First-principles data

According to r²SCAN+rVV10 with HSE06 band edges, Fe on Mg's site in Mg3Se2S (Cc) (site 4a at 0.0 0.24 0.51, in the growth that favours it most) has a defect formation energy at mid-gap of 0.44 eV.
According to r²SCAN with HSE06 band edges, the point defect Li$_\text{Zn}$ in Cu$_{2}$ZnGeSe$_{2}$S$_{2}$ (Pmn2$_{1}$) (in the growth that favours it most) has a defect formation energy at mid-gap of 0.05 eV.
At the r²SCAN+rVV10 with HSE06 band edges level, the point defect O$_\text{Te}$ in Sb$_{2}$Te$_{3}$ (C2/m) (site 4i at 0.36 0 0.5, in the growth that favours it most) (remark: further charges may be stable) shows a defect formation energy at mid-gap of 0.71 eV.
According to r²SCAN with HSE06 band edges, Dy on Zn's site in Zn3BeSe4 (I-42m) (site 2a at 0 0 0, in the growth that favours it most) (remark: further charges may be stable) has a defect formation energy at mid-gap of 1.40 eV.
At the r²SCAN with HSE06 band edges level, the point defect V$_\text{H}$ in heidornite (Na$_{2}$Ca$_{3}$B$_{5}$O$_{8}$(SO$_{4}$)$_{2}$(OH)$_{2}$Cl) (in the growth that favours it most) shows a defect formation energy at mid-gap of 0.73 eV.
At the r²SCAN with HSE06 band edges level, the point defect F$_\text{O}$ in Cd$_{2}$BeO$_{3}$ (Cmc2$_{1}$) (site 8b at 0.14 0.19 0.55, in the growth that favours it most) (remark: further charges may be stable) shows a defect formation energy at mid-gap of -0.95 eV.
According to r²SCAN with HSE06 band edges, the point defect V$_\text{O}$ in Ba$_{2}$Bi$_{2}$O$_{7}$ (Imma) (site 8h at 0 0.09 0.29, in equilibrium with the phases into which the crystal would decompose) (remark: further charges may be stable) has a defect formation energy at mid-gap of -0.29 eV.
According to r²SCAN with HSE06 band edges, H vacancy in Rb3PdH5 (P4/mbm) (site 2b at 0 0 0.5, in equilibrium with the phases into which the crystal would decompose) (remark: further charges may be stable) has a defect formation energy at mid-gap of -0.07 eV.
At the r²SCAN with HSE06 band edges level, Cd on Zn's site in CdZnS2 (P-4m2) (in the growth that favours it most) shows a defect formation energy at mid-gap of 0.01 eV.
According to r²SCAN with HSE06 band edges, the point defect O$_\text{i}$ in Mg$_{3}$ZnO$_{4}$ (Pm-3m) (in the growth that favours it most) (remark: further charges may be stable) has a defect formation energy at mid-gap of 3.55 eV.
At the r²SCAN+rVV10 with HSE06 band edges level, the point defect C$_\text{Sb}$ in orthorhombic Sb$_{2}$Se$_{3}$ (site 4c at 0.36 0.25 0.96, in the growth that favours it most) shows a defect formation energy at mid-gap of 2.97 eV.
According to r²SCAN with HSE06 band edges, Li on Mg's site in Mg3SeS2 (Immm) (site 2a at 0 0 0, in the growth that favours it most) (remark: further charges may be stable) has a defect formation energy at mid-gap of -0.27 eV.
According to r²SCAN with HSE06 band edges, the point defect H$_\text{i}$ in orthorhombic Zr$_{3}$N$_{4}$ (in the growth that favours it most) has a defect formation energy at mid-gap of 0.70 eV.
According to r²SCAN with HSE06 band edges, the point defect N$_\text{S}$ in Mg$_{2}$Zn$_{3}$SeS$_{4}$ (I-4m2) (site 4f at 0 0.5 0.64, in the growth that favours it most) has a defect formation energy at mid-gap of 1.68 eV.
According to r²SCAN with HSE06 band edges, the fluorine self-interstitial in Rb2ThF6 (P-62m) (under the most favorable growth conditions for the defect) has a defect formation energy at mid-gap of -0.49 eV.
According to r²SCAN+rVV10 with HSE06 band edges, the point defect N$_\text{Te}$ in Mg$_{3}$ZnTe$_{4}$ (P-43m) (in the growth that favours it most) (remark: further charges may be stable) has a defect formation energy at mid-gap of 1.53 eV.
At the r²SCAN with HSE06 band edges level, the point defect Cl$_\text{O}$ in Mg$_{5}$CdO$_{6}$ (C2/m) (site 8j at 0.24 0.18 0.24, in the growth that favours it most) shows a defect formation energy at mid-gap of 2.90 eV.
At the r²SCAN+rVV10 with HSE06 band edges level, the point defect Na$_\text{K}$ in antifluorite K$_{2}$Te (in the growth that favours it most) shows a defect formation energy at mid-gap of 0.29 eV.
At the r²SCAN with HSE06 band edges level, the point defect C$_\text{N}$ in Zr$_{2}$N$_{2}$Se (P6$_{3}$/mmc) (in the growth that favours it most) shows a defect formation energy at mid-gap of 1.57 eV.
At the r²SCAN+rVV10 with HSE06 band edges level, S vacancy in InS (R3m) (site 3a at 0 0 0.5, in the growth that favours it most) shows a defect formation energy at mid-gap of 1.09 eV.
At the r²SCAN with HSE06 band edges level, V on Ge's site in Be2Ge2AsP3 (C2) (in the growth that favours it most) shows a defect formation energy at mid-gap of 1.53 eV.
At the r²SCAN with HSE06 band edges level, the point defect Li$_\text{Sr}$ in δ′-SrSiO$_{3}$ (site 4e at 0.22 0.1 0.13, in the growth that favours it most) (remark: further charges may be stable) shows a defect formation energy at mid-gap of 0.27 eV.
At the r²SCAN with HSE06 band edges level, the point defect V$_\text{Cu}$ in CuNb$_{3}$O$_{8}$ (P2$_{1}$/c) (in the growth that favours it most) (remark: further charges may be stable) shows a defect formation energy at mid-gap of -0.08 eV.
At the r²SCAN with HSE06 band edges level, the point defect Sn$_\text{Bi}$ in Bi$_{2}$Te$_{2}$O$_{5}$(TeO$_{3}$)$_{2}$ (P2$_{1}$/c) (site 4e at 0.14 0.12 0.08, in the growth that favours it most) shows a defect formation energy at mid-gap of 1.51 eV.
According to r²SCAN+rVV10 with HSE06 band edges, the point defect N$_\text{S}$ in BaLaAgSe$_{2}$S (Cmcm) (in the growth that favours it most) has a defect formation energy at mid-gap of 3.12 eV.
According to r²SCAN with HSE06 band edges, the point defect Cr$_\text{Cu}$ in 2H-CuInO$_{2}$ (in the growth that favours it most) has a defect formation energy at mid-gap of 3.36 eV.
At the r²SCAN with HSE06 band edges level, the point defect La$_\text{Sr}$ in Sr$_{3}$CaO$_{4}$ (Cmmm) (site 4f at 0.25 0.25 0.5, in the growth that favours it most) shows a defect formation energy at mid-gap of -1.70 eV.
At the r²SCAN with HSE06 band edges level, a hydrogen interstitial in BaNiO2 (Cmcm) (under the most favorable growth conditions for the defect) (remark: further charges may be stable) shows a defect formation energy at mid-gap of 1.35 eV.
At the r²SCAN with HSE06 band edges level, the point defect I$_\text{Se}$ in RuMo$_{2}$Se$_{4}$ (P-1) (site 2i at 0.28 0.79 0.78, in the growth that favours it most) shows a defect formation energy at mid-gap of 0.75 eV.
At the r²SCAN with HSE06 band edges level, the point defect Al$_\text{Li}$ in ferroelectric LiNbO$_{3}$ (R3c) (in the growth that favours it most) (remark: further charges may be stable) shows a defect formation energy at mid-gap of -2.59 eV.
According to r²SCAN+rVV10 with HSE06 band edges, the point defect Mg$_\text{Cu}$ in TlCuThSe$_{3}$ (Cmcm) (in the growth that favours it most) (remark: further charges may be stable) has a defect formation energy at mid-gap of 0.94 eV.
According to r²SCAN with HSE06 band edges, the point defect H$_\text{i}$ in alpha-NaFeO2-type SrHfN$_{2}$ (R-3m) (in the growth that favours it most) has a defect formation energy at mid-gap of 0.61 eV.